Calculated properties

crystal  symmetry  method  effective density of valence states at 300 K [per cm³]  distance to the next valence band of its spin [eV]  distance to the valence top of the other spin [eV]
V2O3F  Amm2  r2SCAN+U  6.2e+19  0.01  1.87